Simulation summary

Zn₂P₂Se₆ (#15) was studied in r2SCAN+U+rVV10, where its mass density equals 4.36 g/cm3 and its energy relative to competing phases equals 41 meV per atom.

amorphous Ga–Ge–Se (28 at.% Ga, 28 at.% Ge and 44 at.% Se) was studied in r2SCAN+rVV10 (remark: a learned potential made the glass), where its ρ equals 4.86 g/cm3.

amorphous Zr₀.₆₇Hf₀.₂₅Ta₀.₀₈Ox was studied in r2SCAN+rVV10 (remark: a learned potential made the glass), where its ρ equals 6.73 g/cm3.

Within HSE, Mg₃As₂ (#12) is found to have a mass density of 3.403 g/cm3, a nearest-neighbor distance averaged over all atoms of 2.607 angstrom, a cell parameter a of 16.20 angstrom, a lattice constant b of 4.112 angstrom, a lattice parameter c of 9.964 angstrom and a β angle of the conventional unit cell of 100.7 deg. Measurements on Mg3As2 (phase not stated) find a density of 3.148 g/cm³ (298 K, cubic).

Within r2SCAN+rVV10, CrAlScFeTe₆ (#11) is found to have a mass density of 5.35 g/cm3, an energy relative to competing phases of 80 meV per atom and a cohesive energy of 3.72 eV atom⁻¹.

Within r²SCAN, antiperovskite TlY₃C (#221) is found to have a mass density of 6.78 g/cm3, an energy relative to competing phases of -165 meV per atom, a cohesive energy of 5.06 eV atom⁻¹ and an electronic DOS g(EF) of 0.05 per eV per atom.

MnBF₅ (#15) was studied in r2SCAN+U, where its mass density equals 2.91 g/cm3 and its energy relative to competing phases equals 15 meV per atom.

Within r²SCAN, Nb₃Li₂O₃ (#8) is found to have a mass density of 6.33 g/cm3, an energy relative to competing phases of 54 meV per atom, a cohesive energy of 5.80 eV atom⁻¹ and an electronic DOS g(EF) of 0.29 per eV per atom.

Within r²SCAN, L12 GaPt₃ (#221) is found to have a mass density of 18.23 g/cm3, an energy relative to competing phases of 21 meV per atom, a cohesive energy of 5.43 eV atom⁻¹ and an electronic DOS g(EF) of 0.68 per eV per atom.

InZn₃Si (#63) was studied in r²SCAN, where its mass density equals 6.25 g/cm3, its energy relative to competing phases equals 53 meV per atom, its cohesive energy equals 2.25 eV atom⁻¹ and its electronic DOS g(EF) equals 0.28 per eV per atom.

Within r²SCAN, ZrO₂ (#60) (no spin) is found to have a mass density of 5.48 g/cm3 and a cohesive energy of 7.49 eV atom⁻¹. Experiment gives ZrO2 (phase not stated) a density of 5850 kg/m³ and a cohesive energy of 7.7 eV per atom (heat of atomization, solid oxide).

Within r2SCAN+rVV10, MgV₂O₈H₄ (#5) is found to have a mass density of 2.96 g/cm3, an energy relative to competing phases of 65 meV per atom and a cohesive energy of 4.91 eV atom⁻¹.

ZnCd₅Se₆ (#156) was studied in r²SCAN, where its mass density equals 5.482 g/cm3, its nearest-neighbor distance averaged over all atoms equals 2.603 angstrom, its cell parameter a equals 4.276 angstrom, its lattice parameter c equals 21.07 angstrom and its Se-site bond length averaged over the 4 nearest neighbours equals 2.625 angstrom.

amorphous Si₀.₃Al₀.₂₉Ge₀.₂₃B₀.₁₈Ox was studied in r2SCAN+rVV10 (remark: a learned potential made the glass), where its ρ equals 2.749 g/cm3, its elastic modulus equals 67.320 GPa, its mean number of nearest neighbours around a cation equals 3.936, its mean bond length ⟨d⟩ equals 1.664 angstrom and its formation energy per atom (E_form) equals -2.616 eV atom⁻¹.

amorphous Al₀.₅Nb₀.₅Ox was studied in r2SCAN+rVV10 (remark: a learned potential made the glass), where its ρ equals 3.97 g/cm3.

amorphous Sn₀.₆₈In₀.₁₇W₀.₁₅Ox was studied in r2SCAN+rVV10 (remark: a learned potential made the glass), where its ρ equals 6.689 g/cm3, its elastic modulus equals 113.229 GPa, its mean number of nearest neighbours around a cation equals 5.768, its mean bond length ⟨d⟩ equals 2.050 angstrom and its formation energy per atom (E_form) equals -1.833 eV atom⁻¹.